Simulation summary

Within r2SCAN, Rb2AcYSe4 (P2/m) is found to have a cell volume (Z = 1) of 269.9 Å³.

Fe6RuBe2 (R-3, no. 148) was studied in r2SCAN, where its volume of the conventional unit cell (hexagonal axes) equals 301.1 Å³ and its number of atoms in the cell equals 27.

Within r2SCAN+rVV10, Li3Cu2Si (P-3m1, no. 164) is found to have a unit cell volume of 75.72 Å³ and a number of formula units Z of 1.

Within HSE06, wurtzite-derived Zn2SbN3 is found to have a unit cell volume (Z = 4) of 310.6 Å³ and a volume per atom of 12.94 Å³.